## BiNa$_{2}$AsTe$_{4}$ [P2/m, monoclinic]
r²SCAN+rVV10 results
number of electrons in occupied 6s states per Bi atom: 2.0
mean energy of the filled bismuth 6s states measured from the valence band edge: -10.30 eV
number of electrons in occupied 6p states per Bi atom: 2.5
mean energy of the filled bismuth 6p states measured from the valence band edge: -3.48 eV
number of electrons in occupied 4s states per As atom: 2.0
mean energy of the filled arsenic 4s states measured from the valence band edge: -10.20 eV

## RuSnS [P2$_{1}$/c, monoclinic]
r2SCAN meta-GGA results
modulus of rigidity: 52.9 GPa
Young's modulus of elasticity: 139 GPa
Poisson's ratio (μ): 0.31
ρ$_{calc}$: 7.38 g/cm³
modulus of hydrostatic compression: 122 GPa
universal anisotropy index (5G_V/G$_{R}$ + K$_{V}$/K$_{R}$ − 6): 0.56

## Ga$_{2}$Rh$_{2}$Sr [Fddd, orthorhombic]
r2SCAN meta-GGA results
ΔE$_{f}$: -0.77 eV atom⁻¹

## Sr3Ni4As4 [Immm]
r2SCAN meta-GGA results
ε$_{2}$^inter(3 eV): 5.2
ε$_{2}$^inter(5 eV): 6.8

## Ga$_{9}$Mn$_{2}$Ca [P6/mmm, hexagonal]
r2SCAN meta-GGA results
ΔE$_{f}$: -0.17 eV atom⁻¹

## Fm-3m Na2S(111) on Imm2 SrSi6N8(010)
r²SCAN+rVV10 results
interface separation energy: 0.816 J/m²
shortest interatomic distance across the interface: 2.24 Å
dipole-induced potential shift at the interface: -2.82 eV

## antifluorite PtK$_{2}$Cl$_{6}$, F replacing Cl, in equilibrium with the host's decomposition products
r²SCAN+rVV10 with HSE06 band edges results
formation energy in the 0 charge state with the Fermi level at the valence band maximum: 0.24 eV

## In$_{2}$Ir$_{12}$Si$_{7}$ [P$\bar{6}$, hexagonal]
r2SCAN meta-GGA results
Ir-5d N(E$_{F}$) per eV per Ir atom: 0.44
In-5s N(E$_{F}$) per eV per In atom: 0.029
In-5p N(E$_{F}$) per eV per In atom: 0.11
Si-3p N(E$_{F}$) per eV per Si atom: 0.15